DFT results

Q: What does DFT (r2SCAN) give for barium rhodium antimonide (Ba₂Rh₅Sb₄) (#69)?
A: The E_above_hull is 92 meV atom⁻¹, the cohesive energy is 4.42 eV atom⁻¹, the total density of states (TDOS) at EF is 0.57 per eV per atom, the bare Sommerfeld coefficient is 14.7 mJ/(mol K²), the D_calc is 8.30 g cm⁻³ and the formation energy E_f calculated with spin–orbit coupling (SOC) is -0.651 eV atom⁻¹.

Q: What does DFT (r2SCAN) give for intermetallic WMoRh₂ (#25)?
A: The E_above_hull is 28 meV atom⁻¹, the cohesive energy is 6.29 eV atom⁻¹, the total density of states (TDOS) at EF is 0.71 per eV per atom, the bare Sommerfeld coefficient is 6.72 mJ/(mol K²), the D_calc is 13.86 g cm⁻³ and the formation energy E_f calculated with spin–orbit coupling (SOC) is -0.162 eV atom⁻¹.

Q: What does PBEsol+DMFT give for hafnium niobium platinum sulfide (HfNbPtS₆) (#156) (-3% equibiaxial strain in (0001))?
A: The coefficient of the T-linear term in the electronic heat capacity is 5.931 mJ/(mol K²).

Q: What does DFT (r2SCAN) give for CuInZrS3 (P21/m)?
A: The phonon entropy Sph(50 K) is 36.6 J/(mol K), the phonon entropy Sph(100 K) is 84.6 J/(mol K), the phonon entropy Sph(200 K) is 162.6 J/(mol K), the phonon entropy Sph(298 K) is 216.0 J/(mol K), the phonon entropy Sph(600 K) is 316.8 J/(mol K) and the phonon entropy Sph(1000 K) is 392.4 J/(mol K).

Task: estimate the DFT (r2SCAN) result for scandium gallium telluride (Sc₂GaTe) (#63).
Answer: E_above_hull 3 meV atom⁻¹, cohesive energy 4.31 eV atom⁻¹, total density of states (TDOS) at EF 0.69 per eV per atom, bare Sommerfeld coefficient 6.48 mJ/(mol K²), D_calc 5.28 g cm⁻³ and formation energy E_f calculated with spin–orbit coupling (SOC) -1.019 eV atom⁻¹

Task: estimate the DFT (r2SCAN) result for calcium zinc gallium silicide (Ca₂Zn₄GaSi₃) (#115).
Answer: E_above_hull 17 meV atom⁻¹, cohesive energy 3.04 eV atom⁻¹, total density of states (TDOS) at EF 0.18 per eV per atom, bare Sommerfeld coefficient 4.2 mJ/(mol K²) and D_calc 4.57 g cm⁻³

Experiment gives UOs2 (MgCu2 type (C15), Fd-3m) a density of 19.42 g/cm³ (297 K, X-ray powder diffraction).
Q: What does DFT (r2SCAN) give for UOs2 (P63/mmc)?
A: The E_above_hull is 27 meV atom⁻¹, the cohesive energy is 7.39 eV atom⁻¹, the total density of states (TDOS) at EF is 1.13 per eV per atom, the bare Sommerfeld coefficient is 8.01 mJ/(mol K²), the D_calc is 19.35 g cm⁻³ and the formation energy E_f calculated with spin–orbit coupling (SOC) is -0.235 eV atom⁻¹.

Task: estimate the r2SCAN+rVV10 result for YO(NO3) (Pcca).
Answer: phonon entropy Sph(50 K) 6.6 J/(mol K), phonon entropy Sph(100 K) 27.6 J/(mol K), phonon entropy Sph(200 K) 71.4 J/(mol K), phonon entropy Sph(298 K) 106.8 J/(mol K), phonon entropy Sph(600 K) 186.6 J/(mol K) and phonon entropy Sph(1000 K) 255.0 J/(mol K)